First-principles data

At the r²SCAN with spin–orbit coupling level, V2Co2Ir2ZnAl (space group P-4m2) shows a m$_{L}$(Ir) with spins along the a direction of 0.006 Bohr magnetons. According to r²SCAN with spin–orbit coupling, CrNiRhPt (space group Pmmm) has a m$_{orb}$(Rh) for M ∥ c of 0.054 Bohr magnetons and a m$_{orb}$(Pt) for M ∥ c of 0.084 Bohr magnetons. According to r²SCAN with spin–orbit coupling, Ag$_{3}$F$_{4}$ (space group I-42d) has a m$_{orb}$(F) for M ∥ c of -0.007 Bohr magnetons and a m$_{L}$(F) with spins along the a direction of -0.002 Bohr magnetons. At the r²SCAN with spin–orbit coupling level, MnPt$_{9}$Ge$_{2}$ (space group P4/mmm) shows a m$_{L}$(Mn) with spins along the a direction of 0.016 Bohr magnetons and a m$_{orb}$(Mn) for M ∥ c of 0.019 Bohr magnetons.